With r2SCAN meta-GGA, we obtain for orthorhombic GaPt3Ni (#63) a bulk modulus of 228 GPa.
With r2SCAN meta-GGA, we obtain for half-Heusler PdYSb a bandgap pressure coefficient αP of 2.9 meV/GPa, a calculated ∂Eg/∂(ln V) of -0.27 eV, a calculated rate of change of the minimum vertical gap with the natural logarithm of volume of -1.99 eV and a bulk modulus (K) of 95.5 GPa.
With r2SCAN meta-GGA, we obtain for orthorhombic In2RuY6 (#25) a Drude plasma energy ħΩ_p of 2.20 eV, a Fermi-surface rms average of vF of 2.27 ×10⁵ m/s, a ρλ of 27.8 ×10⁻¹⁶ Ω m², a lowest Drude plasma frequency of 1.08 eV, a maximum plasma frequency of 3.48 eV and a resistivity–mean free path product along the best axis of 12.5 ×10⁻¹⁶ Ω m².
With GGA-PBEsol, we obtain for the (101) surface of Zr4GaSi (P4/mcc) (6.2 Å film) a surface energy of 2.03 J/m2.
Calculations on holes in HfZrO4 (I41/a) with r2SCAN with spin–orbit coupling yield a thermopower at room temperature for a doping level of 1e+18 cm⁻³ of 783 μV/K, a thermopower at room temperature for a doping level of 1e+19 cm⁻³ of 584 μV/K, a thermopower at room temperature for a doping level of 1e+20 cm⁻³ of 387 μV/K and a thermopower at room temperature for a doping level of 1e+21 cm⁻³ of 198 μV/K.
Calculations on LiCuSc2Te4 (I-42m) with GGA-PBEsol yield a lowest zone-centre optic mode frequency (negative when imaginary) of 34.60 1/cm, an average ε∞ of 8.004 and a polarization-averaged long-wavelength refractive index of 2.829.
With r2SCAN+rVV10, we obtain for P-3m1 ZrTe2(0001) on R-3c Al2O3(0001) a shortest interatomic distance across the interface of 3.09 Å and an interfacial dipole shift of -0.528 eV.
With r2SCAN meta-GGA, we obtain for Ta3Zr5 (P4/mmm) (on the lattice of Ta3Nb5) an average nearest-neighbor distance of 2.838 Å and an average nearest-neighbor distance at the 8-coordinate Zr site of 2.877 Å.
With r2SCAN+rVV10, we obtain for Cr2AsTe6 (P-31m) a Cr spin moment magnitude (with SOC) of 3.08 μB and a Te spin moment magnitude (with SOC) of 0.15 μB.
Calculations on monoclinic Ba2Zn2PBiO (#8) with HSE06 hybrid DFT yield a calculated Eg (direct) of 0.802 eV and an orientationally averaged effective hole mass (harmonic average) of 0.224 m0.
Calculations on monoclinic Bi4Mg2Sr3 (#12) with r2SCAN+rVV10 yield a colour parameter L* of 69, a CIELAB red-green coordinate a* of 0.00, a CIELAB b* of -6 and a CIE 1976 a,b chroma of 6.
With r2SCAN+rVV10, we obtain for monoclinic SrKGeCl5 (#15) an abs(CQ) for Sr of 46.0 MHz, a highest-frequency Sr NQR line of 7.25 MHz, a principal component of the electric field gradient at the germanium site of -7.20 ×10²¹ V/m², an asymmetry parameter of the electric field gradient at Ge of 0.30, an abs(CQ) for Ge of 34.1 MHz and a highest-frequency Ge NQR line of 5.65 MHz.
Calculations on Mg on Ac's site in AcBi3S6 (P21/m) with HSE06 hybrid DFT yield a (−1/+1) thermodynamic transition level above the valence band edge of 0.83 eV and a (−1/+1) thermodynamic transition level below the conduction band edge of 1.21 eV.
With mBEEF, we obtain for tetragonal ordered LiSn0.5Ge0.5Se2 (#121) (remark: doubtful: it relaxed to a cell whose proportions differ from the given one's by over 8%) an orientationally averaged effective hole mass (harmonic average) of 0.365 m0.
Calculations on the point defect Cl_S in monoclinic Ba3Sb2S7 (#15) (at (0.25, 0.1, 0.63), Wyckoff 8f) with r2SCAN+rVV10 with HSE06 band edges (remark: further charges may be stable) yield a zero-phonon line for hole capture in charge state 0 of 1.46 eV, a Franck–Condon shift for hole capture at charge 0 of 0.67 eV, an average phonon energy ⟨ħω⟩ for hole trapping at a defect of charge 0 of 18 meV, a lower-bound estimate of the Huang–Rhys parameter S for hole trapping in charge state 0 of 37.2, a classical hole capture barrier (q = 0) of 0.24 eV and a luminescence peak if a centre of charge 0 captures a hole radiatively of 0.79 eV.
With r2SCAN meta-GGA, we obtain for a neutral Mn vacancy in TaMnGe (P-62m) (Mn-rich) an unrelaxed formation energy E_f of 1.60 eV and a net moment change of 3.3 μB.